Ba4BiAs2 in I-42d, tetragonal | r²SCAN+rVV10 | modulus of rigidity (G) 13.3 GPa | Young's modulus E 35.0 GPa | Poisson's ratio 0.31 | density 5.78 g/cm³ | hydrostatic bulk modulus 31.3 GPa | elastic anisotropy (universal index) 1.3
delta-Ti3Hg in Pm-3m, cubic | DFT (r2SCAN) | modulus of rigidity (G) 41.2 GPa | Young's modulus E 110 GPa | Poisson's ratio 0.34 | density 7.94 g/cm³ | hydrostatic bulk modulus 115 GPa | elastic anisotropy (universal index) 5.3
Sr2GaSbO6 in Fm-3m | DFT (r2SCAN) | modulus of rigidity (G) 105 GPa | Young's modulus E 261 GPa | Poisson's ratio 0.25 | density 6.29 g/cm³ | hydrostatic bulk modulus 171 GPa | elastic anisotropy (universal index) 0.10 [experiment: Sr2GaSbO6 (tetragonal, I4/m): density = 6.22 g/cm³]
CoIr16Si15 in Cm, monoclinic | DFT (r2SCAN) | modulus of rigidity (G) 93 GPa | Young's modulus E 245 GPa
MnAsO4 in P21/c, monoclinic | DFT (r2SCAN) | modulus of rigidity (G) 46 GPa | Young's modulus E 115 GPa
V3S4 in P63/m | DFT (r2SCAN) | modulus of rigidity (G) 47.2 GPa | Young's modulus E 111 GPa | Poisson's ratio 0.18 | density 3.62 g/cm³ | hydrostatic bulk modulus 57.4 GPa | elastic anisotropy (universal index) 0.23
K2Cd2Te3 in C2/c | r²SCAN+rVV10 | modulus of rigidity (G) 11 GPa | Young's modulus E 27 GPa
CsPt3In4 in P4/mmm, tetragonal | DFT (r2SCAN) | modulus of rigidity (G) 15 GPa | Young's modulus E 36 GPa
Ni6Pt5 in P1, triclinic | DFT (r2SCAN) | modulus of rigidity (G) 87 GPa | Young's modulus E 230 GPa
Zn2Ti3O8 in P21/c, monoclinic | DFT (r2SCAN) | modulus of rigidity (G) 35 GPa | Young's modulus E 95 GPa
Ba4SnSb4 in P42/nmc, tetragonal | r²SCAN+rVV10 | modulus of rigidity (G) 16.3 GPa | Young's modulus E 42.1 GPa | Poisson's ratio 0.29 | density 5.19 g/cm³ | hydrostatic bulk modulus 32.9 GPa | elastic anisotropy (universal index) 0.60
Y4Au3Sn in Pmm2, orthorhombic | DFT (r2SCAN) | modulus of rigidity (G) 24.3 GPa | Young's modulus E 66.2 GPa | Poisson's ratio 0.36 | density 8.89 g/cm³ | hydrostatic bulk modulus 78.3 GPa | elastic anisotropy (universal index) 3.1